SrCaInN (Pmmn, orthorhombic) was studied in r2SCAN+rVV10, where its formation energy equals -0.76 eV/atom.
Li4Ca3O5 (R-3m) was studied in r2SCAN meta-GGA, where its formation energy equals -2.59 eV/atom.
Within r2SCAN+rVV10, Li5Al6H4 (P-3m1) is found to have a formation energy of -0.25 eV/atom.
Within r2SCAN meta-GGA, ThSnSe (P4/nmm, tetragonal) is found to have a formation energy of -1.40 eV/atom.
ScCuAsBr (P-3m1, trigonal) was studied in r2SCAN meta-GGA, where its formation energy equals -1.18 eV/atom.
Within r2SCAN+rVV10, Cs2ReCl6 (Fm-3m) is found to have a formation energy of -1.72 eV/atom.
As4OS3·H2O (P1, triclinic) was studied in r2SCAN+D4, where its formation energy equals -0.52 eV/atom.
Within r2SCAN+rVV10, NaAuBi (F-43m, cubic) is found to have a formation energy of -0.27 eV/atom.
Within r2SCAN meta-GGA, CdZnSi2O6 (P21/c) is found to have a formation energy of -2.41 eV/atom.
Within HSE06 hybrid DFT, cubic Ba2YTaO6 is found to have a formation energy of -3.29 eV/atom.
Within r2SCAN meta-GGA, Na3TiOF5 (P21) is found to have a formation energy of -3.24 eV/atom.
Within r2SCAN+U, MgMnV4O6 (P3m1, trigonal) is found to have a formation energy of -2.24 eV/atom.
TiCrAs (P-62m, hexagonal) was studied in r2SCAN+rVV10, where its formation energy equals -0.65 eV/atom.
Within DFT-LDA, AlCoCu2 (P4mm) (remark: doubtful: it includes the strain energy of another functional's geometry) is found to have a formation energy of -0.16 eV/atom.
BaNiO2 (Cmcm, orthorhombic) was studied in PBE+U, where its formation energy equals -1.95 eV/atom.
Within r2SCAN meta-GGA, SrCa3Cu (Cmcm, orthorhombic) is found to have a formation energy of -0.04 eV/atom.
Within r2SCAN+rVV10, Hf2NbO6Br (Pm, monoclinic) is found to have a formation energy of -3.18 eV/atom.
CaCo2B2 (Cccm, orthorhombic) was studied in r2SCAN meta-GGA, where its formation energy equals -0.31 eV/atom.
LiRh6GaH (F-43m) was studied in r2SCAN meta-GGA, where its formation energy equals -0.15 eV/atom.
IrGeAs3 (P21, monoclinic) was studied in r2SCAN meta-GGA, where its formation energy equals -0.27 eV/atom.
Within r2SCAN meta-GGA, LiNbWO6 (R3, rhombohedral) is found to have a formation energy of -2.57 eV/atom.
Within r2SCAN+rVV10, Hg2SnBr6 (C2/m, monoclinic) is found to have a formation energy of -0.59 eV/atom.
CsRhSeS (R3m) was studied in r2SCAN+rVV10, where its formation energy equals -0.87 eV/atom.
As measured, Li2ZrO3 (C2/c) has a formation enthalpy of -1760.2 kJ/mol (298.15 K). monoclinic Li2ZrO3 (C2/c, monoclinic) was studied in r2SCAN meta-GGA, where its formation energy equals -2.96 eV/atom.